DFT results

- TiNi6Zn [P4/mmm]: r2SCAN, harmonic vibrational entropy at 298 K by r2SCAN 220.8 J/(mol K), highest phonon at Γ without the LO shift by r2SCAN 288 cm⁻¹, most imaginary phonon (negative, or 0 if there is none) by r2SCAN 0 cm⁻¹, lowest optical phonon at Γ (negative if imaginary) by r2SCAN 140 cm⁻¹, mean phonon frequency by r2SCAN 203 cm⁻¹, zero-point energy by r2SCAN 37.8 meV per atom
- Hg3BeSe4 [I-42m, no. 121]: r2SCAN, quasi-harmonic to first order, at constant pressure, with the electrons' part, if any heat capacity at constant pressure at 300 K by r2SCAN 188.0 J/(mol K)
- TmCo2B2C(100) surface [I4/mmm, no. 139], t_film = 6.9 Å: PBEsol+DMFT electronic heat capacity coefficient γ 14.574 mJ/(mol K²)
- La2Pd2Ga [C2/m, no. 12]: r²SCAN energy above hull 52 meV/atom, cohesive energy 4.60 eV/atom, states at Fermi level 0.78 per eV per atom, unenhanced Sommerfeld coefficient 9.15 mJ/(mol K²), density 7.87 g/cm³